Simulation summary

Calculations on RhSc₂GeSi [C2/m] with r2SCAN yield an interband ε_2 at 0.5 eV of 46, an interband ε_2 at 0.75 eV of 28, an interband ε_2 at 1 eV of 23, an interband ε_2 at 1.25 eV of 20, an interband ε_2 at 1.5 eV of 22 and an interband ε_2 at 2 eV of 17.
With r2SCAN, we obtain for Ga₄InPd₃Ba₂ [P-4m2] an interband ε_2 at 3 eV of 6.7 and an interband ε_2 at 5 eV of 4.9.
With r2SCAN, we obtain for MoTa₄Hf [C2/m] an interband ε_2 at 0.5 eV of 79, an interband ε_2 at 0.75 eV of 44, an interband ε_2 at 1 eV of 28, an interband ε_2 at 1.25 eV of 24, an interband ε_2 at 1.5 eV of 22 and an interband ε_2 at 2 eV of 17.
Calculations on Ir₃Rh₃Nb₂ [Pmmm] with r2SCAN yield an interband ε_2 at 3 eV of 38 and an interband ε_2 at 5 eV of 10.
Calculations on InTiHfC [P-6m2] with r2SCAN yield an interband ε_2 at 3 eV of 12 and an interband ε_2 at 5 eV of 11.
Calculations on GaSr [Pnma] with r2SCAN yield an interband ε_2 at 3 eV of 6.1 and an interband ε_2 at 5 eV of 4.8.
With r2SCAN, we obtain for Ta2Cr3Ga [R-3m] an interband ε_2 at 0.5 eV of 73, an interband ε_2 at 0.75 eV of 55, an interband ε_2 at 1 eV of 46, an interband ε_2 at 1.25 eV of 41, an interband ε_2 at 1.5 eV of 35 and an interband ε_2 at 2 eV of 30.
With r2SCAN, we obtain for InZnSr₂ [P4/mmm] an interband ε_2 at 3 eV of 4.2 and an interband ε_2 at 5 eV of 4.6.
Calculations on In₆Ir [P4/mmm] with r2SCAN yield an interband ε_2 at 3 eV of 12 and an interband ε_2 at 5 eV of 3.6.
With r2SCAN, we obtain for Sn₂HgCa₄ [R-3m] an interband ε_2 at 3 eV of 9.8 and an interband ε_2 at 5 eV of 5.0.
With r2SCAN, we obtain for Pd₂LaGe₂ [I4/mmm] an interband ε_2 at 0.5 eV of 43, an interband ε_2 at 0.75 eV of 31, an interband ε_2 at 1 eV of 20, an interband ε_2 at 1.25 eV of 13, an interband ε_2 at 1.5 eV of 12 and an interband ε_2 at 2 eV of 7.5.
With r2SCAN, we obtain for Al₃Mg₇ [C2/m] an interband ε_2 at 0.5 eV of 124, an interband ε_2 at 0.75 eV of 83, an interband ε_2 at 1 eV of 65, an interband ε_2 at 1.25 eV of 52, an interband ε_2 at 1.5 eV of 41 and an interband ε_2 at 2 eV of 19.
Calculations on La2Zn4GaAl3 [P-4m2] with r2SCAN yield an interband ε_2 at 0.5 eV of 33, an interband ε_2 at 0.75 eV of 26, an interband ε_2 at 1 eV of 29, an interband ε_2 at 1.25 eV of 27, an interband ε_2 at 1.5 eV of 24 and an interband ε_2 at 2 eV of 27.
Calculations on CuPdNb [I4mm] with r2SCAN yield an interband ε_2 at 3 eV of 13 and an interband ε_2 at 5 eV of 8.0.
With r2SCAN, we obtain for Ag₈Ca [I4/mmm] an interband ε_2 at 3 eV of 1.6 and an interband ε_2 at 5 eV of 4.5.
Calculations on InCuNi₂ [I4/mmm] with r2SCAN yield an interband ε_2 at 3 eV of 10 and an interband ε_2 at 5 eV of 8.7.
Calculations on PdRh₂Fe₃ [P4/mmm] with r2SCAN yield an interband ε_2 at 0.5 eV of 43, an interband ε_2 at 0.75 eV of 31, an interband ε_2 at 1 eV of 24, an interband ε_2 at 1.25 eV of 23, an interband ε_2 at 1.5 eV of 24 and an interband ε_2 at 2 eV of 24.
With r2SCAN, we obtain for Mg₈SrBa₃ [R3m] an interband ε_2 at 3 eV of 6.7 and an interband ε_2 at 5 eV of 1.9.
Calculations on GdCdSn2 [P4/mmm] with r2SCAN yield an interband ε_2 at 0.5 eV of 144, an interband ε_2 at 0.75 eV of 77, an interband ε_2 at 1 eV of 41, an interband ε_2 at 1.25 eV of 26, an interband ε_2 at 1.5 eV of 19 and an interband ε_2 at 2 eV of 17.
With r²SCAN+rVV10, we obtain for SrSbF [P2₁/m] an interband ε_2 at 0.5 eV of 23, an interband ε_2 at 0.75 eV of 39, an interband ε_2 at 1 eV of 47, an interband ε_2 at 1.25 eV of 25, an interband ε_2 at 1.5 eV of 13 and an interband ε_2 at 2 eV of 3.9.
With r2SCAN, we obtain for Sc₆Se₂S₃ [C2/m] an interband ε_2 at 0.5 eV of 78, an interband ε_2 at 0.75 eV of 46, an interband ε_2 at 1 eV of 28, an interband ε_2 at 1.25 eV of 18, an interband ε_2 at 1.5 eV of 19 and an interband ε_2 at 2 eV of 12.
Calculations on In₅IrBa [P4/mmm] with r2SCAN yield an interband ε_2 at 0.5 eV of 33, an interband ε_2 at 0.75 eV of 35, an interband ε_2 at 1 eV of 36, an interband ε_2 at 1.25 eV of 37, an interband ε_2 at 1.5 eV of 31 and an interband ε_2 at 2 eV of 19.
With r2SCAN, we obtain for Al₄PtSc [Cmcm] an interband ε_2 at 3 eV of 16 and an interband ε_2 at 5 eV of 7.8.
Calculations on Rh2CuZn [C2/m] with r2SCAN yield an interband ε_2 at 0.5 eV of 72, an interband ε_2 at 0.75 eV of 51, an interband ε_2 at 1 eV of 55, an interband ε_2 at 1.25 eV of 43, an interband ε_2 at 1.5 eV of 29 and an interband ε_2 at 2 eV of 20.